Computed values

With HSE06 + SOC, we obtain for CuAuTeSe₃ (P2₁/m) a S (undoped, third-best conducting axis, 300 K) of 512 μV/K, a S (undoped, third-best conducting axis, 600 K) of 295 μV/K and a S (undoped, third-best conducting axis, 900 K) of 202 μV/K. With HSE06 + SOC, we obtain for Ti₂Ni₂AlSb (I4̄2d) a Seebeck coefficient at zero doping and T = 600 K of -377 μV/K and a Seebeck coefficient at zero doping and T = 900 K of -299 μV/K.